formula & space group & system & theory & maximum first-shell N–neighbour separation r$_{max}$ [Å] & dilatation ΔV/V [%] \\
\hline
N & Immm, orthorhombic & P = 4.5 GPa & HSE06+D3 & 1.101 & -31.51 \\